{"formula": "rhombohedral In2Ni3Co3", "sg": "#160", "xc": "BEEF-vdW", "volume of the unit cell (hexagonal axes, Z = 3) [Å³]": 323.6}